First-principles data

sodium antimony disulfide (space group C2/m) | GGA-PBEsol | unit-cell volume: 178.7 Å³ | number of formula units Z: 2 | volume per atom: 22.34 Å³
aluminum nitride | r²SCAN | unit-cell volume (Z = 2): 41.61 Å³ | volume per atom: 10.40 Å³
NbFe$_{4}$Ni$_{15}$ (space group P4/mmm) | r²SCAN | unit-cell volume (20 atoms): 222.2 Å³
cesium sulfide (space group P6$_{3}$/mmc) | PBEsol+D3(BJ) | unit-cell volume: 202.2 Å³ | number of formula units Z: 2 | volume per atom: 33.70 Å³
Ca2ScIn2GaO8 (space group C2/m) | HSE | unit-cell volume (Z = 2): 373.8 Å³
Th$_{2}$Cu$_{2}$Pb (space group Cmmm) | r²SCAN | unit-cell volume: 235.2 Å³ | number of formula units Z: 2
BaSb5O8 (space group P4/m) | PET-MAD-S 1.6 (machine-learned potential) | unit-cell volume: 236.2 Å³ | number of formula units Z: 1 | volume per atom: 16.87 Å³
VRu$_{3}$PtBe$_{3}$ (space group R$\bar{3}$m) | r²SCAN | unit-cell volume (hexagonal axes): 277.9 Å³ | number of atoms in the cell: 24 | volume per atom: 11.58 Å³